Calculated properties

According to PBEsol+DMFT, MnIn₃Cd₂S₈ (space group R3̄m) has a largest persistent d-electron local moment in the paramagnet of 3.962 Bohr magnetons and a largest equal-time local magnetic moment of any d shell of 4.087 Bohr magnetons.

According to DFT-PBEsol, Rb on the K site (6-fold site) in ReK₃H₆ (space group Fm3̄m) (1 of 12 replaced) has a calculated widest band gap in the vicinity of the Fermi level of 1.804 eV and a calculated energy gap between occupied and unoccupied states of 0.000 eV.

At the DFT-r2SCAN level, Ir₇Dy₄Ge₆ (space group Im3̄m) shows a density of states at the Fermi level of 0.30 per eV per atom.

At the r2SCAN+rVV10 level, Fm-3m Li2Te(110) on Fm-3m BaS(100) shows an interfacial work of separation of 0.548 J/m^2, a smallest cross-interface atomic separation of 2.53 Å and an interfacial dipole of 1.56 eV.

At the DFT-PBEsol level, Co4Au5 (space group I4/mmm) (spins ferromagnetic) shows a V/N of 14.4 Å³/atom.

At the mBJ level, SnSrS₃ (space group Pnma) shows a calculated band-gap energy of 1.25 eV.

In experiments on HgSe (F-43m), the band gap is 0.0 eV (zero-gap material). At the DFT-r2SCAN level, rock-salt HgSe (space group Fm-3m) shows a calculated band-gap energy of 0.00 eV.

According to r2SCAN with HSE06 band edges, Sn on Bi's site in half-Heusler ScNiBi (space group F-43m) (in the growth that favours it most) (remark: Its formation energy is below zero at every Fermi level, so either the crystal takes up this defect in bulk, or a competing phase that would limit it isn't listed) has an E_form (EF at midgap) of -0.54 eV.

At the spin-polarised G0W0 from HSE06 level, NbNa₄O₅ (space group P1̄) (start: HSE06) shows a height of the lowest empty d state above the conduction band bottom from one-shot GW on top of HSE06 of 3.50 eV.

At the DFT-r2SCAN level, CsBrF₂ (space group R3̄m) shows a pressure coefficient of the band gap dE_g/dP of 103 meV/GPa, a calculated hydrostatic deformation potential of the gap (dE_g/dlnV) of -1.19 eV, a calculated derivative of the smallest direct gap with respect to ln V of -1.61 eV and a bulk modulus (K) of 11.5 GPa.

According to DFT-HSE06, Sr4SeTe3 (space group Cmmm) (+1.2% uniaxial strain along [100]) has a V/N of 36.0 Å³/atom.

According to r2SCAN+D3(BJ), Zr2TaS5Te (space group Cm) (-1% biaxial strain in the (001) plane) has a V/N of 22.9 Å³/atom.

According to DFT-HSE06, AuPt₂Mo (space group P4/mmm) has a calculated band-gap energy of 0.00 eV.

According to DFT (LDA), Sn₄HfSe₁₀ (space group P3̄m1) (-0.5% equibiaxial strain in (0001)) has a calculated min. direct gap of 0.881 eV.

According to DFT-r2SCAN, Ni7In2GaAs2 (space group C2/m) has an average Bader charge of Ni of -0.13 e, an average Bader charge of In of 0.49 e, an average Bader charge of Ga of 0.43 e and an average Bader charge of As of -0.23 e.

According to DFT-r2SCAN, PdAsS (space group Pmn2₁) has an imaginary dielectric function ε2 (interband only) at 3 eV of 14 and an imaginary dielectric function ε2 (interband only) at 5 eV of 5.9.

According to r2SCAN with HSE06 band edges, Sb on the Sm site in double perovskite SmSr₂SbO₆ (remark: further charges may be stable) has a no-phonon line energy for electron trapping by the defect in charge state +1 of 2.92 eV, a lattice reorganization energy λ (e⁻ capture, initial q = +1) of 0.95 eV, a ⟨ħω⟩ (e⁻ capture, initial q = +1) of 64 meV, a Huang–Rhys factor S (lower bound, electron capture, q = +1) of 14.7, a classical energy barrier to non-radiative electron capture by the defect in charge state +1 of 1.03 eV and a vertical emission energy for radiative electron capture by the +1 state of 1.97 eV.

According to DFT-r2SCAN, ZnIr₂Sc₃ (space group Cmmm) has a Drude plasma frequency of 4.48 eV, a root-mean-square Fermi velocity of 5.01 ×10⁵ m/s, an electrical resistivity times electron MFP of 13.2 ×10⁻¹⁶ Ω m², a minimum unscreened plasma frequency of 4.00 eV, a max. plasma freq. of 4.89 eV and a product of resistivity and electron mean free path along the most favourable axis of 10.8 ×10⁻¹⁶ Ω m².

At the DFT-r2SCAN level, Cu₂LaP₂ (space group P3̄m1) shows a distance between the nearest copper and phosphorus atoms of 2.34 Å and a distance between the nearest lanthanum and phosphorus atoms of 2.97 Å.

At the r2SCAN+rVV10 level, PbTl₃I₅ (space group P2₁2₁2₁) shows an electron effective mass along b of 0.55 m0, a me* along a of 0.83 m0 and a me* along c of 1.2 m0.

At the DFT-r2SCAN level, MoNi₃ on top of 4H-SiC(0001) shows an areal energy density of the interface of 1.58 J/m^2.

According to r2SCAN+rVV10 with HSE06 band edges, a tetragonal SrHBr(001)/cubic K₂Pt(110) heterostructure has a valence band offset of SrHBr with respect to K₂Pt of -2.51 eV and a conduction band offset of SrHBr with respect to K₂Pt of 0.439 eV.

At the r2SCAN+rVV10 level, TcRb₂Br₅Cl (space group I4mm) shows an ab-plane hole mass of 1.5 m0 and an effective mass of holes in the c direction of 3.5 m0.

At the r2SCAN+D3(BJ) level, VRbOI₄ (space group C2/m) shows a mass per unit volume of 4.794 g/cm3, a mean nearest-neighbour (NN) spacing of 2.629 Å, a unit-cell parameter a of 15.12 Å, a unit-cell parameter b of 3.596 Å, a length of lattice vector c of 8.804 Å and an angle between the a and c axes of the conventional cell of 107.2 degrees.